First-principles data

Crystal & Space group & Method & Unit cell volume (Z = 1) [Å³] & Volume per atom [Å³] \\
\hline
Al1 P2 Sc1 & P3m1 & DFT-PBEsol & 91.75 & 22.94 \\